monoclinic nickel(II) metavanadate (C2/m) | PBEsol (remark: doubtful) | directionally averaged hole effective mass (harmonic mean): 3.141 m₀
triclinic B2InMnO6 (P-1), at 300 kelvin | r²SCAN+U | lattice contribution to the thermal conductivity parallel to a: 15 W/m-K | b-direction phonon thermal conductivity kph: 12 W/m-K | κph ∥ c: 11 W/m-K
cubic AgF6NiRb2 (Fm-3m), (110) surface plane, 5.9 Å thick layer | r2SCAN | surface EA: 5.3 eV
monoclinic Pt3Sn4 (C2/m) | r2SCAN | electronic DOS at the Fermi energy: 0.30 per eV per atom
rhombohedral Ba2Mg17 (R-3m), (11-20) surface plane, top layer Ba2Mg5, then 2 Mg | r2SCAN | WF: 3.1 eV
rhombohedral Na4O12Si3Sn2 (R-3c) | r2SCAN (remark: without LO-TO splitting) | ω_max(Γ): 1081 1/cm
hexagonal CrRu3 (P63/mmc) | r2SCAN | magnetic moment per atom: 0.2 μB per atom
orthorhombic MoNbPtRu (Pmmm) | PBEsol | resistivity ρ at 300 K: 11 μΩ cm